| Compound | Symmetry | Case | Method | Electron deformation potential [eV] |
|---|---|---|---|---|
| Tl2SrPbSi2Te6 | P-31c | temperature: 600, bands: hse06, carriers: electrons, doping: 19 | strained cells' levels (r²SCAN, without spin-orbit coupling) | 0.4 |